orthorhombic V3Rh2Pd3 in Immm | r2SCAN | net magnetic moment: 0.00 μB per formula unit